Simulation summary

crystal  space group  system  method  result
Mg3TeO6  R-3  neutral Mg vacancy, Mg-rich  DFT-r2SCAN  unrelaxed formation energy E_f 10.42 eV; ΔM_tot 2 Bohr magnetons
sulvanite NbCu3Se4  -  V_Se^×, selenium chemical potential at its upper limit  DFT-r2SCAN  unrelaxed formation energy E_f 4.18 eV; ΔM_tot 0.0 Bohr magnetons
TiHfN2  P4/mmm  V_Ti^×, titanium chemical potential at its upper limit  DFT-r2SCAN  unrelaxed formation energy E_f 2.80 eV; ΔM_tot 0.0 Bohr magnetons
In2CuCa  Cmcm  V_Cu^×, copper chemical potential at its upper limit  DFT-r2SCAN  unrelaxed formation energy E_f 0.67 eV; ΔM_tot 0.0 Bohr magnetons
Rh3RuLa2Si4  P-4m2  V_Si^×, Wyckoff site 2g, x = 0, y = 0.5, z = 0.62, silicon-rich environment  DFT-r2SCAN  unrelaxed formation energy E_f 3.24 eV; ΔM_tot 0.0 Bohr magnetons
GaCaN  P4/nmm  V_N^×, nitrogen chemical potential at its upper limit  DFT-r2SCAN  unrelaxed formation energy E_f 1.89 eV
As2Se2S  C2/m  V_S^×, sulfur chemical potential at its upper limit  r²SCAN+rVV10  unrelaxed formation energy E_f 1.61 eV; ΔM_tot 0.0 Bohr magnetons
Mg2V2O7  P-1  neutral V vacancy, site 2i at 0.46 0.15 0.36, V-rich  DFT-r2SCAN  unrelaxed formation energy E_f 17.29 eV; ΔM_tot 1 Bohr magnetons